DFT results

Zn$_{2}$BaN$_{2}$ (P-3m1, trigonal) / HISS+SOC / unit-cell volume 72.20 Å³ / number of formula units Z 1
AsP$_{5}$ (Cm, monoclinic) / r²SCAN+D3(BJ) / unit-cell volume (12 atoms) 244.4 Å³
In$_{4}$PdCa (Cmcm, orthorhombic) / r2SCAN / unit-cell volume 569.3 Å³ / number of formula units Z 4
hexagonal zinc selenide / CHGNet 0.3.0 (machine-learned potential) / unit-cell volume (4 atoms) 94.87 Å³
half-Heusler AlLiGe / r2SCAN / unit-cell volume 212.9 Å³ / number of atoms in the cell 12
NiPtFe$_{2}$ (Pmmm, orthorhombic) / PBEsol / unit-cell volume (4 atoms) 48.59 Å³
LiGdO2 (Pnma) / PBEsol / unit-cell volume 203.5 Å³ / number of formula units Z 4
BiAgSeS (Cc, monoclinic) / r²SCAN+D4 / unit-cell volume (Z = 4) 382.2 Å³
Cr$_{3}$Hf$_{3}$AsP$_{2}$ (P-62m, hexagonal) / PBEsol / unit-cell volume 128.6 Å³ / number of formula units Z 1 / volume per atom 14.29 Å³
Ba2Cu2Cd2S5 (C2/m) / r²SCAN+rVV10 / unit-cell volume (22 atoms) 498.3 Å³ / volume per atom 22.65 Å³
AuPS (Pnma, orthorhombic) / r2SCAN / unit-cell volume 271.3 Å³ / number of formula units Z 4
layered α-lithium aluminate / rigid-ion Morse (force field) / unit-cell volume (hexagonal axes) 95.33 Å³ / number of atoms in the cell 12
Zr$_{3}$N$_{2}$Te$_{2}$I$_{2}$ (C2/m, monoclinic) / r²SCAN+rVV10 / unit-cell volume (Z = 2) 460.1 Å³ / volume per atom 25.56 Å³
MnTl$_{2}$Cl$_{5}$ (P4/mmm, tetragonal) / r²SCAN+U / unit-cell volume 234.6 Å³ / number of atoms in the cell 8
InCuAg (P-6m2, hexagonal) / PBEsol / unit-cell volume 200.0 Å³ / number of formula units Z 4
AlIn (R-3m, rhombohedral) / PBEsol / unit-cell volume (hexagonal axes) 126.3 Å³ / number of formula units Z 3
In$_{2}$PAs (P3m1, trigonal) / r2SCAN / unit-cell volume (8 atoms) 215.8 Å³
Ni$_{3}$Pt$_{3}$Fe$_{2}$ (P4mm, tetragonal) / PBEsol / unit-cell volume (Z = 1) 100.6 Å³ / volume per atom 12.57 Å³
CaCu5-type LaCu5 (P6/mmm) / r2SCAN / unit-cell volume (Z = 1) 93.24 Å³ / volume per atom 15.54 Å³
Tl$_{3}$MgBa (I-4m2, tetragonal) / PBEsol / unit-cell volume (Z = 2) 304.4 Å³ / volume per atom 30.44 Å³
AlFeOsTi (F-43m, cubic) / r2SCAN / unit-cell volume 214.0 Å³ / number of atoms in the cell 16 / volume per atom 13.37 Å³
MgZn3O4 (Cm) / PBEsol / unit-cell volume 189.7 Å³ / number of formula units Z 2 / volume per atom 11.86 Å³
rock-salt CsCl (Fm-3m) / PBE+D3 / unit-cell volume 364.9 Å³ / number of atoms in the cell 8 / volume per atom 45.61 Å³
Ga$_{2}$Au$_{3}$Ni$_{3}$ (Pmmm, orthorhombic) / SOGGA11 / unit-cell volume (Z = 1) 116.9 Å³